Computed values

compound	space group	theory	resistivity times mean free path along worst axis [×10⁻¹⁶ Ω m²]
Mg₂Pd₆Cu	P4₂/mnm	r²SCAN	43.1